Simulation summary

At the PET-MAD-S 1.6 (machine-learned potential) level, Li2AgPO4 [I-42m] shows a cell volume V (16 atoms) of 173.4 Å³ and a volume per atom of 10.83 Å³. At the HSE06 level, HgMn3S2Te2 [R3m] (remark: not the ground state) shows a cell volume V (hexagonal axes) of 675.0 Å³ and a number of atoms in the cell of 24. According to PBEsol, HfCoSi [R-3m] has a cell volume V (hexagonal axes) of 285.1 Å³ and a number of formula units Z of 6. At the HSE06 level, K8Sr2Re3O12(AsO4)3 [P3] shows a cell volume V of 777.6 Å³ and a number of formula units Z of 1.